We ran PBEsol+SOC on trigonal CsRbMgCrH6 [P3m1, trigonal] (FM) and found that its net moment is 0.2 μB/atom.
We ran r2SCAN with the coupling to phonons on orthorhombic Sr3Cu2Si3 [Cmcm, orthorhombic] and found that its Sommerfeld coefficient γ in r2SCAN, with any correction for spin-orbit coupling is 13.83 mJ/(mol K²).
When CdRh2Sn [Fm-3m] is calculated with PET-OMAD-S (machine-learned potential), the lowest optical phonon at the zone centre (negative if imaginary) is 144.5 cm⁻¹.
We ran HSE06 hybrid DFT on monoclinic RbFeRu2O8 [C2/m, monoclinic] and found that its calculated least direct gap is 1.78 eV.
We ran r2SCAN meta-GGA on Sr2Ag [Pnma] and found that its mean Bader basin volume (Sr) is 29.1 Å³ and its mean Bader basin volume (Ag) is 57.0 Å³.
When RbLi2InCl6 [R-3] is calculated with HISS, the calculated widest gap near the Fermi level is 6.113 eV and the calculated gap between filled and empty levels is 6.113 eV.
We ran r2SCAN with spin–orbit coupling on monoclinic YSbSe3 [P2_1/m, monoclinic] (remark: The undoped crystal's own electrons and holes change the coefficient by 10 μV/K or more up to 10¹⁸ per cm³ at 900 K, and the second set's often at heavier doping and lower temperature too. Those values hang on the gap, and on giving electrons and holes the same relaxation time. r2SCAN usually makes a gap too narrow. HSE06 gives these bands a gap of 1.27 eV) and found that its undoped Seebeck coefficient with scattering by density of states (600 K) is -166 μV/K and its undoped Seebeck coefficient with scattering by density of states (900 K) is -214 μV/K.
We ran r2SCAN+rVV10 and r2SCAN on monoclinic Au2SbS2 [C2/m, monoclinic] and found that its strongest infrared line is 277 cm-1, its strongest infrared line's intensity is 131 km/mol, its total infrared intensity is 563 km/mol and its highest polar longitudinal frequency is 357 cm-1.
We ran r2SCAN meta-GGA on ZrNiAl3 [Pnma] and found that its electrons per atom (filled shells, Zr 4d) is 3.2, its band centre from the Fermi level (filled shells, Zr 4d) is -1.86 eV, its electrons per atom (filled shells, Ni 3d) is 8.9, its band centre from the Fermi level (filled shells, Ni 3d) is -2.64 eV, its electrons per atom (filled shells, Al 3p) is 2.3 and its band centre from the Fermi level (filled shells, Al 3p) is -3.56 eV.
When tetragonal Ca2Ir4GeSi3 [P-4m2, tetragonal] is calculated with r2SCAN meta-GGA, the interband ε2 (3 eV) is 10 and the interband ε2 (5 eV) is 6.2.
We ran r2SCAN meta-GGA on rhombohedral Ca2Mg2Cd2NiO7 [R-3m, rhombohedral] and found that its bulk modulus is 148 GPa.
We ran r2SCAN+rVV10 on the WC-terminated W2C(110)–Cu(111) interface and found that its work of separation is 3.49 J/m², its work of adhesion (at most twice the metal's surface energy) is 3.49 J/m², its contact angle is 28 degrees and its spacing is 1.45 Å.
When K2Sn2S3 [I213] is calculated with r2SCAN+rVV10, the density is 3.13 g/cm³, the energy above competing phases is 46 meV/atom and the cohesive energy is 3.49 eV/atom.
We ran HSE06 hybrid DFT on tetragonal Cs2TlSbO4 [I-4, tetragonal] and found that its calculated band gap is 3.6 eV.
We ran r2SCAN+rVV10 with HSE06 band edges on Sr_i in monoclinic Sr3ScP3 [P2_1/c, monoclinic] (defect formation energy minimized over growth conditions) (remark: further charges may be stable) and found that its formation energy with Fermi level in mid gap is 0.00 eV.
When triclinic Sr4PdIr2O9 [P1, triclinic] is calculated with r2SCAN shifted to the HSE06 gap, the calculated onset above band gap is 0.04 eV, the onset of direct absorption at 10 per μm is 2.87 eV, the direct absorption at 589 nm is 5.0 per μm and the efficiency of an ideal solar cell 0.5 μm thick by direct absorption is 28.5 %.
When monoclinic Ba2Cd2Sb3 [C2/m, monoclinic] is calculated with r2SCAN+rVV10, the mean on site force constant (Ba) is 59 N/m, the mean on site force constant (Cd) is 60 N/m and the mean on site force constant (Sb) is 86 N/m.
When monoclinic ordered Cs0.5Li0.5F [C2/c, monoclinic] is calculated with r2SCAN+rVV10, the net moment is 0.0 μB/atom.
We ran optB88-vdW on substitutional vanadium on the Sn site (site 2 of 2) in rhombohedral SnS2 [R-3m, rhombohedral] (1-in-12 replacement) (remark: doubtful: the moment doesn't fit the electron count, so bands are partly filled on this k-mesh) and found that its net spin moment of the cell is 0.778 μB and its largest spin moment on one atom is 0.754 μB.
When rhombohedral CsTl2Sc3F12 [R-3m, rhombohedral] is calculated with r2SCAN meta-GGA, the electron density of states mass is 20 m_e, the effective density of conduction states at 300 K is 2.3e+21 per cm³, the distance to the next conduction band is 0.00 eV, the hole mass is 3.8 m_e, the hole density of states mass is 3.5 m_e and the effective density of valence states at 300 K is 1.6e+20 per cm³.
We ran r2SCAN+U on monoclinic Ca2W3O8 [Cm, monoclinic] and found that its electron Frohlich coupling is 4.53, its hole Frohlich coupling is 3.12, its hole polaron binding is 221 meV and its mean longitudinal polar phonon is 69 meV.
We ran r2SCAN meta-GGA on orthorhombic ScZr [Cmcm, orthorhombic] and found that its states at the Fermi level is 0.91 per eV per atom.
When SrLaAgSi3 [Fmmm] is calculated with r2SCAN meta-GGA, the mean Bader basin volume (Sr) is 19.1 Å³, the mean Bader basin volume (La) is 23.5 Å³, the mean Bader basin volume (Ag) is 25.1 Å³ and the mean Bader basin volume (Si) is 23.7 Å³.
When orthorhombic CuZn2 [Pnma, orthorhombic] is calculated with r2SCAN meta-GGA, the resistivity times mean free path along worst axis is 8.02 ×10⁻¹⁶ Ω m².